First-principles data

r2SCAN+rVV10 predicts that tetragonal ThCl₄ (thorium tetrachloride) in I422, No. 97 has a unit cell volume (Z = 2) of 251.1 Å³ and a volume per atom of 25.11 Å³.
MACE-MPA-0 (machine-learned potential) predicts that orthorhombic LaPd₂RhSn₃Y₂ in Amm2, No. 38 has a unit cell volume of 410.7 Å³ and a number of formula units Z of 2.